Simulation summary

hexagonal DyCuGe (space group P6_3mc, no. 186) | r2SCAN+SOC (remark: The undoped crystal's own electrons and holes change the coefficient by 10 μV/K or more up to 10²¹ per cm³ at 300 K, up to 10²¹ at 600 K and up to 10²¹ at 900 K, and the second set's often at heavier doping and lower temperature too. Those values, of which some even have their sign reversed, hang on the overlap, and on giving electrons and holes the same relaxation time. r2SCAN can close a real gap. In the DFT code and without spin-orbit coupling, HSE06 gives these bands no gap) | intrinsic Seebeck coefficient at room temperature: -17 uV/K | intrinsic Seebeck coefficient at 600 K: -27 uV/K | intrinsic Seebeck coefficient at 900 K: -29 uV/K
monoclinic Sr2GaGeN (space group P2_1/m, no. 11) | r2SCAN+SOC (remark: The undoped crystal's own electrons and holes change the coefficient by 10 μV/K or more up to 10¹⁸ per cm³ at 300 K, up to 10¹⁹ at 600 K and up to 10²⁰ at 900 K, and the second set's often at heavier doping and lower temperature too. Those values hang on the gap, and on giving electrons and holes the same relaxation time. r2SCAN usually makes a gap too narrow. HSE06 gives these bands a gap of 0.50 eV) | intrinsic Seebeck coefficient along the least conductive principal axis at 600 K: -112 uV/K | intrinsic Seebeck coefficient along the least conductive principal axis at 900 K: -145 uV/K
tetragonal Ba2Sr2P2O (space group I4/mmm, no. 139) | HSE06+SOC | Seebeck coefficient along a at zero doping and T = 600 K: -258 uV/K | Seebeck coefficient along a at zero doping and T = 900 K: -276 uV/K | intrinsic c-axis thermopower at 600 K: -351 uV/K | intrinsic c-axis thermopower at 900 K: -268 uV/K
tetragonal Tm2CdGe2 (space group P4/mbm, no. 127) | HSE06 | intrinsic Seebeck coefficient at room temperature: 0 uV/K | intrinsic Seebeck coefficient at 600 K: 2 uV/K | intrinsic Seebeck coefficient at 900 K: 6 uV/K
anti-CdCl2-type Cs2O (space group R-3m) | r2SCAN+SOC | intrinsic Seebeck coefficient at 900 K: -793 uV/K
monoclinic Mg2Pt3O8 (space group C2/m, no. 12) | r2SCAN+SOC | intrinsic Seebeck coefficient at 900 K: -358 uV/K
As2Se3 (space group R-3m) | HSE06+SOC | intrinsic Seebeck coefficient at 600 K: -186 uV/K | intrinsic Seebeck coefficient at 900 K: -130 uV/K
tetragonal NbSiSb (space group P4/nmm, no. 129) | HSE06+SOC | Seebeck coefficient along a at zero doping and T = 300 K: -10 uV/K | Seebeck coefficient along a at zero doping and T = 600 K: -13 uV/K | Seebeck coefficient along a at zero doping and T = 900 K: -13 uV/K | intrinsic c-axis thermopower at room temperature: -6 uV/K | intrinsic c-axis thermopower at 900 K: -12 uV/K
monoclinic HfTi2Ni4As4 (space group Pm, no. 6) | HSE06+SOC | intrinsic Seebeck coefficient along the least conductive principal axis at room temperature: -16 uV/K | intrinsic Seebeck coefficient along the least conductive principal axis at 600 K: -31 uV/K | intrinsic Seebeck coefficient along the least conductive principal axis at 900 K: -37 uV/K
orthorhombic silicon(II) sulfide (SiS) (space group Cmc2_1, no. 36) | r2SCAN+SOC (remark: The undoped crystal's own electrons and holes change the coefficient by 10 μV/K or more up to 10¹⁹ per cm³ at 600 K and up to 10¹⁹ at 900 K, and the second set's often at heavier doping and lower temperature too. Those values, of which some even have their sign reversed, hang on the gap, and on giving electrons and holes the same relaxation time. r2SCAN usually makes a gap too narrow. HSE06 gives these bands a gap of 0.83 eV) | intrinsic Seebeck coefficient at room temperature: -111 uV/K | intrinsic Seebeck coefficient at 600 K: -79 uV/K | intrinsic Seebeck coefficient at 900 K: -70 uV/K
tetragonal HgAl2Te4 (space group I-4, no. 82) | r2SCAN+SOC | intrinsic Seebeck coefficient at 600 K: -541 uV/K | intrinsic Seebeck coefficient at 900 K: -401 uV/K
rhombohedral TlDySe2 (space group R-3m, no. 166) | r2SCAN+SOC | intrinsic Seebeck coefficient at 900 K: 381 uV/K